{"compound": "Gd2Mo3O12", "space_group": "Pba2", "system": "155Gd Mössbauer spectrum", "method": "r²SCAN", "site-averaged isomer shift δIS (rel. to SmPd3 source) [mm/s]": 0.57}